Simulation summary

Task: estimate the PBEsol result for CaBiO3 [R3] (pressure: 5 GPa).
Answer: lowest Γ-point phonon frequency excluding acoustic modes (imaginary reported as negative) 109.0 cm-1, average high-frequency dielectric constant 5.305, long-wavelength refractive index n_∞ averaged over polarisation directions 2.303 and optical birefringence (extraordinary minus ordinary) -0.034

Q: What does HSE06 give for Tl2Te [P-3m1] ((0001) in-plane biaxial strain of +3%)?
A: The calculated E_gap is 0.56 eV.

Task: estimate the r2SCAN result for petzite Ag3AuTe2.
Answer: electron effective mass 0.30 m₀

Task: estimate the r2SCAN result for LaPt3Ga2 [P6/mmm].
Answer: ΔH_f -1.01 eV atom⁻¹

Q: What does r2SCAN give for AgCuZrSe3 [P21/m]?
A: The calculated smallest direct gap is 0.58 eV.

Task: estimate the PBEsol+DMFT result for CoPt3 [Pm-3m] (+1.5% uniaxial strain parallel to [110]).
Answer: largest lasting magnetic moment of any d shell in the paramagnetic regime 1.764 μB and maximum instantaneous local moment of a d shell 1.978 μB

Q: What does HSE06 give for Ti_Ga-N_O in monoclinic Ga2O3 (remark: N_O–Ti_Ga(+5) may not be converged; the host may rearrange around N_O–Ti_Ga(+5))?
A: The E_bind (energy cost of separating the pair) for N_O•••• + Ti_Ga• ⇌ (N_O–Ti_Ga)••••• is -1.96 eV.

Task: estimate the r2SCAN+rVV10 result for C12H14O2S [P-1].
Answer: mean C Bader volume 9.9 Å3, mean H Bader volume 6.4 Å3, mean O Bader volume 16.0 Å3 and mean S Bader volume 16.0 Å3

Task: estimate the HSE06 result for a RbNaHg2Br6(11-20) slab [R-3] (3.6 Å slab) (remark: doubtful: the cells may differ in a second way, such as a distortion that only some of them made, so their differences needn't come from the stated change).
Answer: calculated E_gap 4.09 eV

Task: estimate the r2SCAN result for CaLaMgTaO6 [Pc].
Answer: largest longitudinal piezoelectric stress constant 0.21 C m⁻², maximum longitudinal piezoelectric strain constant 1.5 pC/N, maximum shear piezoelectric charge constant 2.5 pC/N, hydrostatic d coefficient magnitude 0.6 pC/N, max. longitudinal piezo voltage constant g 7.1 mV m/N and largest squared thickness coupling factor 0.1 %

Q: What does r2SCAN+rVV10 give for Y6RuTe2 [P-62m]?
A: The DOS(E_F) is 0.80 per eV per atom.

Task: estimate the r2SCAN result for PdPtAuSn [F-43m].
Answer: ΔH_f -0.29 eV atom⁻¹

Task: estimate the r2SCAN+rVV10 result for Ni2AsTe2 [P63/mmc].
Answer: ρλ product along the least favorable axis 38.5 ×10⁻¹⁶ Ω m²

Task: estimate the r2SCAN+SOC result for In(IO3)3 [R-3].
Answer: r2SCAN band gap with spin-orbit coupling 3.53 eV

Task: estimate the r2SCAN+rVV10 result for InSnSb [P63mc].
Answer: volume-normalized absorption cross section of a small nanosphere in water (400–700 nm) 8.9 μm²/μm³ and volume-normalized absorption cross section of a small nanosphere in water (700–1350 nm) 2.1 μm²/μm³

Task: estimate the r2SCAN result for LaPaPt2Ge2 [P-3m1].
Answer: plasma frequency 1.50 eV, root mean square (RMS) electron velocity on the Fermi surface 2.48 ×10⁵ m/s, ρ_0λ product 55.8 ×10⁻¹⁶ Ω m², lowest Drude plasma frequency 0.93 eV, largest intraband plasma frequency 1.71 eV and resistivity–mean free path product along the best axis 44.1 ×10⁻¹⁶ Ω m²

Task: estimate the r2SCAN+D4, with faces that a learned potential relaxed and DFT didn't result for In2Se [P-3m1].
Answer: formation energy of a 5 nm nanoparticle from MLIP-relaxed slabs (no DFT relaxation) -0.313 eV atom⁻¹

Q: What does r2SCAN with HSE06 band edges give for the Vac_Be defect in CdBe2Se3 [Fdd2] (8a site (0, 0, 0.5), most favorable growth conditions for the defect) (remark: further charges may be stable)?
A: The defect formation enthalpy with the Fermi energy at midgap is -0.04 eV.

Task: estimate the r2SCAN result for CdAl4As4S [R3m].
Answer: clamped-ion dielectric permittivity ε(∞) 7.69, ionic part of the relative permittivity 2.46, index of refraction 2.77, birefringence magnitude 0.016, electronic zero-frequency reflectivity R(0) 0.221 and electronic polarisability 38.3 Å³ per formula unit

Task: estimate the r2SCAN result for LaRhPdIn [P-6m2].
Answer: electric field gradient V_zz at Rh 2.38 ×10²¹ V/m², EFG asymmetry parameter η at the Rh site 0.00, electric field gradient V_zz at Pd 2.15 ×10²¹ V/m², EFG asymmetry parameter η at the Pd site 0.00, modulus of the palladium nuclear quadrupole coupling e²Qq/h 34.4 MHz and highest NQR transition frequency for Pd 10.3 MHz

Q: What does r2SCAN give for Hf3V4N7 [C2/m]?
A: The average distance from the V site to its 6 nearest neighbors is 2.179 angstrom.

Task: estimate the r2SCAN result for Zr2GaN [P63/mmc].
Answer: single-crystal elastic constant C11 284 GPa, single-crystal elastic constant C12 90.1 GPa, single-crystal elastic constant C13 99.3 GPa, single-crystal elastic constant C33 260 GPa and single-crystal elastic constant C44 110 GPa

Q: What does r2SCAN+U+rVV10 give for CsZnVCl6 [C2]?
A: The electron occupation of the 3p subshell per chlorine atom is 5.6 and the Cl 3p-band center vs. VBM (occupied states) is -2.30 eV.

Task: estimate the r2SCAN+rVV10 result for a BiS2(001) slab [P21] (top layer Bi, then S, from the bulk band edges).
Answer: surface ionization energy 5.11 eV